Calculated properties

Crystal	Space group	Functional	Result	measured
K2Mg2Se2S	C2/m	r²SCAN+rVV10	E_above_hull 20 meV/atom; atomisation energy per atom 3.50 eV/atom; density 2.73 g cm⁻³	-
LaMg2CrH8	P-3m1	r2SCAN	E_above_hull 25 meV/atom; atomisation energy per atom 2.80 eV/atom; density 3.59 g cm⁻³	-
LiAgTcCl$_{6}$	P-31c, no. 163	r2SCAN	E_above_hull 2 meV/atom; atomisation energy per atom 3.24 eV/atom; density 3.51 g cm⁻³	-
C10H12O3	P21	r²SCAN+rVV10	E_above_hull 178 meV/atom; atomisation energy per atom 4.83 eV/atom; density 1.43 g cm⁻³	-
Na$_{5}$NpO$_{4}$	C2/m, no. 12	r²SCAN+U	E_above_hull 37 meV/atom; density 4.07 g cm⁻³	-
Pb$_{3}$(SeO$_{3}$)$_{2}$I$_{2}$	C2/c, no. 15	r2SCAN	E_above_hull 0.0 meV/atom; atomisation energy per atom 3.59 eV/atom; density 6.56 g cm⁻³; formation enthalpy with spin-orbit coupling -0.966 eV/atom	Pb3(SeO3)2I2 (monoclinic): density = 6.84 g/cm³ (calculated from X-ray cell)
Ca3Ac2UAs6	C2/m	r²SCAN+rVV10	E_above_hull 84 meV/atom; atomisation energy per atom 4.61 eV/atom; density 6.21 g cm⁻³; formation enthalpy with spin-orbit coupling -1.402 eV/atom	-
Rb$_{2}$AgSnBr$_{5}$	Cmc2$_{1}$, no. 36	r²SCAN+rVV10	E_above_hull 25 meV/atom; atomisation energy per atom 3.01 eV/atom; density 4.47 g cm⁻³; formation enthalpy with spin-orbit coupling -1.263 eV/atom	-
SrCoOSe	P6$_{3}$mc, no. 186	r2SCAN	E_above_hull 23 meV/atom; atomisation energy per atom 4.73 eV/atom; density 5.01 g cm⁻³	-
TlIn2AcBr6	R3	r²SCAN+rVV10	E_above_hull 104 meV/atom; atomisation energy per atom 3.39 eV/atom; density 5.26 g cm⁻³; formation enthalpy with spin-orbit coupling -1.325 eV/atom	-
C$_{32}$H$_{22}$Cd$_{2}$N$_{6}$O$_{14}$	P-1, no. 2	r²SCAN+rVV10	E_above_hull 298 meV/atom; atomisation energy per atom 5.17 eV/atom; density 1.94 g cm⁻³	-
K$_{2}$YbMgBi$_{2}$	P-4m2, no. 115	r²SCAN+rVV10	E_above_hull 0.0 meV/atom; atomisation energy per atom 2.55 eV/atom; density 5.35 g cm⁻³; formation enthalpy with spin-orbit coupling -0.695 eV/atom	-
Sr$_{2}$ScAsO$_{6}$	Fm-3m, no. 225	r2SCAN	E_above_hull 28 meV/atom; atomisation energy per atom 5.64 eV/atom; density 5.45 g cm⁻³	-
C$_{2}$H$_{3}$InO$_{5}$	I-42d, no. 122	r²SCAN+rVV10	E_above_hull 96 meV/atom; atomisation energy per atom 4.75 eV/atom; density 3.17 g cm⁻³	-
C$_{14}$H$_{14}$S$_{2}$	P2$_{1}$/c, no. 14	r²SCAN+rVV10	E_above_hull 135 meV/atom; atomisation energy per atom 4.91 eV/atom; density 1.41 g cm⁻³	-
C$_{32}$H$_{20}$Br$_{4}$N$_{6}$NiS$_{4}$	P-1, no. 2	r²SCAN+rVV10	E_above_hull 355 meV/atom; atomisation energy per atom 5.07 eV/atom; density 2.00 g cm⁻³	-